DFT results

According to r2SCAN+rVV10, hexagonal Ru2HfSe6 (space group P63/mcm, no. 193) has a unit cell volume of 393.1 Å³ and a number of atoms in the cell of 18.
According to CHGNet 0.3.0 (machine-learned potential), tetragonal ordered SnS0.5Te0.5 (space group P4/mmm, no. 123) has a unit cell volume (4 atoms) of 114.2 Å³.
According to hybrid DFT (HSE06), CdHgO2 (space group P63/mmc) has a unit cell volume of 133.0 Å³ and a number of atoms in the cell of 8.
At the PET-MAD-S 1.6 (machine-learned potential) level, monoclinic GeSiN2O (space group Cm, no. 8) shows a unit cell volume of 254.7 Å³, a number of formula units Z of 4 and a volume per atom of 12.74 Å³.
According to DFT (PBEsol), hexagonal Sc2TlRbSe4 (space group P-6m2, no. 187) has a unit cell volume of 205.5 Å³ and a number of formula units Z of 1.
At the DFT (PBEsol) level, trigonal Au3V2Nb2 (space group P3m1, no. 156) (remark: not the ground state) shows a unit cell volume (Z = 1) of 115.2 Å³ and a volume per atom of 16.46 Å³.
According to DFT (PBEsol), hexagonal AuScP (space group P-62m, no. 189) has a unit cell volume (9 atoms) of 151.1 Å³.
At the DFT (r2SCAN) level, Fe13Sn3 (space group Pm-3m) shows a unit cell volume of 213.1 Å³ and a number of atoms in the cell of 16.
At the vdW-DF3-opt2 level, triclinic Pt2Sc2MgLi (space group P-1, no. 2) shows a unit cell volume (Z = 1) of 105.6 Å³.
At the r2SCAN+U level, hexagonal Mg2Ge3O8 (space group P63mc, no. 186) shows a unit cell volume (26 atoms) of 266.8 Å³ and a volume per atom of 10.26 Å³.
According to DFT (r2SCAN), hexagonal NiMg2 has a unit cell volume (Z = 6) of 301.0 Å³.
At the DFT (LDA) level, tetragonal ordered TiSi0.5Sn0.5 (space group I-4m2, no. 119) shows a unit cell volume (8 atoms) of 128.6 Å³ and a volume per atom of 16.07 Å³.
According to PET-MAD-S 1.6 (machine-learned potential), tetragonal Au4Ti (space group I4/m, no. 87) has a unit cell volume of 170.5 Å³ and a number of atoms in the cell of 10.
According to BEEF-vdW, monoclinic SiS2 (space group C2/c, no. 15) has a unit cell volume (12 atoms) of 332.8 Å³ and a volume per atom of 27.74 Å³.
At the DFT (r2SCAN) level, rhombohedral BaZrB2O6 (space group R-3, no. 148) shows a unit cell volume (hexagonal axes, Z = 3) of 394.5 Å³.
According to r2SCANh, tetragonal Cu2S has a unit cell volume of 176.0 Å³ and a number of atoms in the cell of 12.
At the DFT (PBEsol) level, cuprite Cu2O shows a unit cell volume (6 atoms) of 75.35 Å³.
At the BLYP level, tetragonal IrEuGe3 (space group I4mm, no. 107) shows a unit cell volume of 215.4 Å³ and a number of atoms in the cell of 10.
According to DFT (PBEsol), orthorhombic ordered Co2HfSi1.5Ge0.5 (space group Amm2, no. 38) (remark: doubtful: it relaxed to a cell whose proportions differ from the given one's by over 8%) has a unit cell volume (20 atoms) of 264.6 Å³ and a volume per atom of 13.23 Å³.
According to DFT (r2SCAN), tetragonal Pt8Ti (space group I4/mmm, no. 139) has a unit cell volume of 273.6 Å³ and a number of atoms in the cell of 18.
According to DFT (r2SCAN), tetragonal AuRhMg2 (space group P4/mmm, no. 123) has a unit cell volume of 63.36 Å³ and a number of formula units Z of 1.
According to DFT (r2SCAN), cubic Al6Ca4O13 (space group I-43m, no. 217) has a unit cell volume (46 atoms) of 680.3 Å³.
At the PET-OMat-S (machine-learned potential) level, orthorhombic RhNi3Nb4 (space group Pmmm, no. 47) shows a unit cell volume of 118.4 Å³, a number of atoms in the cell of 8 and a volume per atom of 14.80 Å³.
According to r2SCAN+rVV10, tetragonal YbRbSb (space group P4/nmm, no. 129) has a unit cell volume (Z = 2) of 236.2 Å³.